| compound | space group | system | functional | remark | result |
|---|---|---|---|---|---|
| TaNbCo3Cu | R3m | - | DFT (r2SCAN) | - | lattice constant a 4.789 Å; lattice constant c 11.44 Å; density 11.28 g/cm³; mean distance to the nearest neighbour 2.483 Å; shortest distance from Nb to its first shell of neighbours 2.725 Å; longest distance from Nb to its first shell of neighbours 2.915 Å |
| Pa3PuO8 | Pm-3m | - | r2SCAN+U | - | permittivity at 633 nm (ε1) 3.3; permittivity at 633 nm (ε2) 1.7 |
| Ba2ZnBiP | P21/m | - | r2SCAN + SOC | The undoped crystal's own electrons and holes change the coefficient by 10 μV/K or more up to 10¹⁸ per cm³ at 600 K and up to 10¹⁹ at 900 K, and the second set's often at heavier doping and lower temperature too. Those values hang on the gap, and on giving electrons and holes the same relaxation time. r2SCAN usually makes a gap too narrow. HSE06 gives these bands a gap of 0.64 eV | undoped Seebeck coefficient (300 K) 361 μV/K; undoped Seebeck coefficient (600 K) 177 μV/K; undoped Seebeck coefficient (900 K) 113 μV/K |
| ScGeTe4 | Cmc21 | (011) surface plane | r2SCAN+D4 | - | surface energy 0.26 J/m2 |
| Sc2BiSe | P-6m2 | - | DFT (r2SCAN) | - | net magnetic moment 0.00 μB/atom |
| a-Hf0.72Si0.28O1.505N0.33 | - | - | r2SCAN with HSE06's shift | a learned potential made the glass | calculated Tauc gap 4.330 eV; refractive index at 633 nm 2.038 |
| SnGe4Si7 | Cm | -3% biaxial (010) strain at constant perpendicular cell length | GFN1-xTB (tight binding) | - | energy relative to the unstrained cell 26.45 meV/atom; mean in-plane stress, positive in tension -6.366 GPa |
| KAsS2 | P-3m1 | - | HSE06+BSE | - | median energy of the optical transitions 3.308 eV |
| amorphous 54.8HfO2·26.9ZrO2·7.5Al2O3·10.8TiO2 | - | - | r2SCAN+rVV10 | a learned potential made the glass | harmonic heat capacity (100 K) 0.136 J/(g K); harmonic heat capacity (150 K) 0.211 J/(g K); harmonic heat capacity (200 K) 0.272 J/(g K); harmonic heat capacity (250 K) 0.318 J/(g K); harmonic heat capacity (300 K) 0.352 J/(g K); harmonic heat capacity (400 K) 0.396 J/(g K) |
| Sr9Cu2Zn4O14 | C2/m | La on Sr's site, site 4i at 0.19 0 0.73, in the growth that favours it most | r2SCAN with HSE06 band edges | - | formation energy with Fermi level at valence band top (charge +1) -1.49 eV; formation energy with Fermi level at valence band top (charge -1) 4.98 eV |
| RbAg2AuS2 | C2/m | (010) in-plane biaxial strain of +1.6% | r2SCAN+rVV10 | - | volume 27.0 Å³/atom |
| Sr4RhGa3 | Pmm2 | - | DFT (r2SCAN) | - | colour CIELAB (L*) 75; colour CIELAB (a*) -1; colour CIELAB (b*) 5; colour CIELAB (C*) 5 |
| monoclinic HfO2 | P21/c | F_O–Ba_Hf complex | DFT (r2SCAN) | the host may rearrange around Ba_Hf–F_O(+1) | transition level above valence band (+1/-1) 0.61 eV |
| CdI2-type MgI2 | - | (10-11) surface plane, top layer I, then Mg | r2SCAN+rVV10 | - | tensile surface stress averaged over directions 0.2 N/m |
| NbTi2Ru | P4/mmm | - | DFT (PBEsol) | - | lowest optical phonon at the zone centre (negative if imaginary) 148.2 cm⁻¹; resistivity from phonons at 300 K (in the basal plane) 23.30 μΩ cm; resistivity from phonons at 300 K (along c) 42.89 μΩ cm; electron-phonon coupling constant λ 0.808; electrons' mean free path at 300 K 3.656 nm |
| Ti4SiPN2 | P-6m2 | - | DFT (r2SCAN) | - | interband ε2 (3 eV) 15; interband ε2 (5 eV) 9.0 |